Computed values

[CAM-B3LYP] Rb2AuF in Cmcm: unit cell volume (16 atoms) = 509.1 Å³, volume per atom = 31.82 Å³
[r2SCAN+rVV10] Ag3 Pt2 in R3̄m, no. 166: unit cell volume (hexagonal axes) = 239.1 Å³, number of atoms in the cell = 15, volume per atom = 15.94 Å³
[HSE] rock-salt NbC in Fm-3m: unit cell volume (Z = 4) = 88.28 Å³
[GGA-PBEsol] Cu1 Ni2 Ti1 in Pmmn, no. 59: unit cell volume = 93.20 Å³, number of formula units Z = 2, volume per atom = 11.65 Å³